DFT (r2SCAN) run on BaIn2As2 in P2/m, temperature: 600, carriers: electrons, doping: 19 finished: effective polar-mode energy Epo = 19 meV, P-wave modulus M as provided to AMSET = 84 GPa